Calculated properties

Formula; Symmetry; System; Functional; Remark; Result; experiment
HfTeO5; C2/c; -; r²SCAN; -; "pressure coefficient of the highest-frequency mode 7.1 cm-1/GPa; Grueneisen coefficient of the highest-lying vibrational mode 1.66; lowest mode Grüneisen parameter γi, excluding modes below 50 cm-1 -9.7; elastic bulk modulus 209 GPa"; -
Ta4InC2P; P-6m2; -; MACE-MPA-0 (machine-learned potential); -; "GH 109.3 GPa; VRH Young's modulus 280.8 GPa; C11 381.1 GPa; C12 129.3 GPa; C13 156.0 GPa; C33 317.3 GPa"; -
monoclinic YAM; -; -; r²SCAN; -; "shear modulus of elasticity 73.6 GPa; E-modulus 186 GPa; negative ratio of transverse to axial strain 0.26; D_calc 4.55 g/cm³; bulk modulus under hydrostatic loading 129 GPa; elastic anisotropy index Aᵁ 0.05"; density = 4.497 g/cm³ (ceramic, 99.5% dense, spark plasma sintered at 1800 C, Archimedes)
La2Ni4InGa3; P-4m2; neutral gallium on the lanthanum site, 30 atoms per supercell, pure elements as reference; rev-vdW-DF2; doubtful: it includes the strain energy of another functional's geometry; energy of formation 2.91 eV; -
Mo7RhNi2; P3m1; -; r²SCAN; -; density of states within about 0.2 eV of the Fermi energy 0.969 states/eV per atom; -
HfTiPdCu; P4mm; -; r²SCAN; -; "electric field gradient Vzz at Hf 7.97 ×10²¹ V/m²; Hf quadrupolar asymmetry parameter ηQ 0.00; magnitude of CQ(Hf) 650 MHz; position of the highest-frequency peak in the hafnium NQR spectrum 139 MHz; electric field gradient Vzz at Ti 1.50 ×10²¹ V/m²; Ti quadrupolar asymmetry parameter ηQ 0.00"; -
LiTl; Fd-3m; -; r²SCAN; -; "D_calc 8.05 g/cm³; formation energy ΔEcp relative to the most competing phases 64 meV atom⁻¹; cohesive energy (E_coh) 2.02 eV atom⁻¹; electronic DOS g(EF) 0.19 per eV per atom"; -
Zr2ZnAs; P21/m; -; r²SCAN; -; "D_calc 7.21 g/cm³; formation energy ΔEcp relative to the most competing phases 38 meV atom⁻¹; cohesive energy (E_coh) 4.77 eV atom⁻¹; electronic DOS g(EF) 0.44 per eV per atom"; -
LaAgSeTe(11-20) slab; R-3m; 4.7 Å thick film; PBEsol; -; conduction band minimum below the vacuum level 3.28 eV; -
V3Zn2N; P4132; -; r²SCAN; -; "√⟨u²⟩ per Cartesian component for V at 0 K 0.037 Å; √⟨u²⟩ per Cartesian component for Zn at 0 K 0.038 Å; √⟨u²⟩ per Cartesian component for N at 0 K 0.050 Å"; -
GaSeS; P1; -; r2SCAN+rVV10 and r2SCAN; signs depend on the cell's orientation; "piezoelectric charge constant (d11) 0.3 pC/N; piezoelectric charge constant (d12) -4.3 pC/N; piezoelectric charge constant (d13) 1.5 pC/N; piezoelectric charge constant (d14) -6.6 pC/N; piezoelectric charge constant (d15) -3.6 pC/N; piezoelectric charge constant (d16) -18.1 pC/N"; -
Hg3Se2Te; C222; -; PET-OMAD-S+D3(BJ) (machine-learned potential); -; formation energy -0.09 eV atom⁻¹; -
MoRu2Co(11-20) slab; P-6m2; 8.1 Å thick film; PBEsol+DMFT; -; calculated band gap Eg 0.00 eV; -
Ra2SrSe3; P-3m1; lanthanum dopant on a strontium site, defect formation energy minimized over growth conditions; r2SCAN+rVV10 with HSE06 band edges; -; "formation energy E_f of the defect with charge +1 for a Fermi level at the top of the valence band -2.47 eV; formation energy E_f of the defect with charge 0 for a Fermi level at the top of the valence band 0.44 eV"; -
ZnGaPS(11-20) slab; R3m; top layer ZnGaPS, then ZnGaPS; r²SCAN; -; "out-of-plane displacement of outer zinc atoms (positive away from the slab centre) -0.43 Å; out-of-plane displacement of outer gallium atoms (positive away from the slab centre) -0.43 Å; out-of-plane displacement of outer phosphorus atoms (positive away from the slab centre) 0.24 Å; out-of-plane displacement of outer sulfur atoms (positive away from the slab centre) 0.05 Å"; -
Zr4CuZn; P4/mmm; -; r²SCAN; -; "spectral extent of optical hyperbolicity 0.00 eV; avg. Im ε_inter for λ from 800 to 2500 nm 38"; -
Ba2(C2HO4)2(C2O4)·2H2O; P21/c; -; r2SCAN+rVV10; -; "n-type DOS effective mass 5.3 m_0; effective conduction band density of states (300 K) 3.1e+20 cm^-3; energy of the next conduction band above the lowest one 0.00 eV; effective mass (holes) 11 m_0; hole density-of-states effective mass 14 m_0; Nv at 300 K 1.3e+21 cm^-3"; -
Sc2CoPd; P4/mmm; -; HSE06; -; lowest optical phonon frequency at Γ (imaginary shown as negative) 129.3 cm-1; -
Ni4Rh4Zn; I4/mmm; -; r²SCAN; -; "ħω_p (intraband, unscreened) 4.84 eV; plasmonic quality factor −ε1/ε2 at 633 nm 0.66; solar absorptivity of the opaque material 29 %; luminous transmittance of a 10 nm thick film 17 %; spectral extent of optical hyperbolicity 0.00 eV; avg. Im ε_inter for λ from 800 to 2500 nm 62"; -
ScHf3Te8; C2/m; -; rVV10; -; atomic volume 32.2 Å³ per atom; -
LaCu8Zn4; I4/mmm; -; r²SCAN; -; "La 5d projected DOS at the Fermi level (states/eV per La atom) 1.40; La 4f projected DOS at the Fermi level (states/eV per La atom) 0.077; Cu 3d projected DOS at the Fermi level (states/eV per Cu atom) 0.11; Zn 3d projected DOS at the Fermi level (states/eV per Zn atom) 0.012"; -
InGa2Sb3; Cc; Ti substituting for Ga (site 1 of 2), 1 in 12; PBEsol; doubtful: the moment doesn't fit the electron count, so bands are partly filled on this k-mesh; "total spin moment per cell 0.750 Bohr magnetons; maximum spin magnetic moment on a single atom 0.642 Bohr magnetons"; -
HoTmO2(OH)2; Pm; -; r2SCAN shifted to the HSE06 gap; -; "refractive index in the long-wavelength limit 1.83; optical dielectric constant 3.34; refractive index at 589 nm 1.85; birefringence Δn at long wavelengths 0.048; birefringence value (Δn) at λ = 589 nm 0.049; reciprocal dispersive power 54"; -
Cd3Te2Se; Cc; -; r2SCAN+rVV10 and r2SCAN; -; "wavenumber of the most intense infrared band 142 cm-1; IIR of the strongest band 162 km/mol; sum of IR intensities 826 km/mol; highest polar LO phonon frequency 191 cm-1"; -